First-principles data

Calculations on LiAcPt2Si2 (space group P-3m1) with r2SCAN yield a Vzz at the Li nucleus of 0.13 ×10²¹ V/m², an asymmetry parameter of the electric field gradient at Li of 0.00, an absolute value of the nuclear quadrupole coupling constant of lithium of 0.127 MHz, a highest Li NQR frequency of 0.063 MHz, a Vzz at the Ac nucleus of -6.71 ×10²¹ V/m² and an asymmetry parameter of the electric field gradient at Ac of 0.00.

With r2SCAN, we obtain for Ti5CuZn4 (space group Pmma) a shortest Ti–Cu bond length of 2.65 Å and a shortest Ti–Zn bond length of 2.73 Å.

With r2SCAN, we obtain for germanium oxide (space group I-4m2) a Vzz at the Ge nucleus of 1.46 ×10²¹ V/m², an asymmetry parameter of the electric field gradient at Ge of 0.11, an absolute value of the nuclear quadrupole coupling constant of germanium of 6.91 MHz and a highest Ge NQR frequency of 1.15 MHz.

Calculations on Ni2CuAl4 (space group I4/mmm) (on the lattice of Ni2CuZn4) with r2SCAN yield a mean NN distance of 2.463 Å and a mean distance d_avg of the 12 nearest atoms from the Al site of 2.653 Å.